Within DFT (r2SCAN), Sr$_{2}$MgPaS$_{5}$ (strontium magnesium protactinium sulfide) [Cmc2$_{1}$] is found to have a magnetic moment of 0.00 μ_B/atom.